First-principles data

| compound | method | active dopant concentration at the surface [10¹⁹ cm⁻³] |
|---|---|---|
| 30 nm of silicon doped with arsenic to 1×10²¹ cm⁻³ over a background boron concentration of 1×10¹⁸ cm⁻³ following a 0.04 s anneal at 1250 °C with 0.8 times the interstitial density | r²SCAN solubility by mass action in a pair-diffusion simulation | 18.7 |